Calculations on Nb8CuAg3 (I4mm) with LDA (remark: doubtful: it includes the strain energy of another functional's geometry) yield an energy of mixing from Nb2Cu and Nb2Ag in the P4/nmm structure of 11.73 meV/atom.